DFT results

| crystal | space group | functional | result |
|---|---|---|---|
| tetragonal Ga2GeS | I-42d, no. 122 | the study of doping limits (r2SCAN, against HSE06's band edges) | n-type Fermi-level limit below E_C 0.29 eV; p-type Fermi level limit above E_v 0.21 eV; larger of the n-type and p-type doping limits 0.29 eV |
| hexagonal Rb3OI | P6_3/mmc, no. 194 | the study of doping limits (r2SCAN+rVV10, against HSE06's band edges) | n-type Fermi-level limit below E_C -0.48 eV; p-type Fermi level limit above E_v -0.07 eV |
| tetragonal CuCd2GaTe4 | I-42m, no. 121 | the study of doping limits (r2SCAN, against HSE06's band edges) | n-type Fermi-level limit below E_C 0.366 eV; p-type Fermi level limit above E_v 0.23 eV |
| perovskite samarium scandate | - | the study of doping limits (r2SCAN, against HSE06's band edges) | n-type Fermi-level limit below E_C 0.63 eV; p-type Fermi level limit above E_v 0.69 eV; lower of the n-type and p-type doping limits 0.63 eV |
| luzonite-type In0.75Ga0.25As | P-43m, no. 215 | the study of doping limits (r2SCAN+rVV10, against HSE06's band edges) | n-type Fermi-level limit below E_C -0.96 eV; p-type Fermi level limit above E_v -0.59 eV; lower of the n-type and p-type doping limits -0.96 eV |
| rhombohedral CdGa4Sb4Se | R3m, no. 160 | the study of doping limits (r2SCAN, against HSE06's band edges) | n-type Fermi-level limit below E_C -0.16 eV; p-type Fermi level limit above E_v -0.47 eV; larger of the n-type and p-type doping limits -0.16 eV |
| triclinic CdGe2O5 | P-1, no. 2 | the study of doping limits (r2SCAN, against HSE06's band edges) | n-type Fermi-level limit below E_C -0.62 eV; p-type Fermi level limit above E_v 1.32 eV |
| 2H-copper aluminum oxide | - | the study of doping limits (r2SCAN, against HSE06's band edges) | n-type Fermi-level limit below E_C 1.28 eV; p-type Fermi level limit above E_v -1.51 eV |
| tetragonal Si2BSb | I-42d, no. 122 | the study of doping limits (r2SCAN, against HSE06's band edges) | n-type Fermi-level limit below E_C -0.08 eV; p-type Fermi level limit above E_v 0.22 eV; larger of the n-type and p-type doping limits 0.22 eV |
| cubic ordered In0.875Ga0.125P | F-43m, no. 216 | the study of doping limits (r2SCAN+rVV10, against HSE06's band edges) | n-type Fermi-level limit below E_C -0.71 eV; p-type Fermi level limit above E_v -0.38 eV |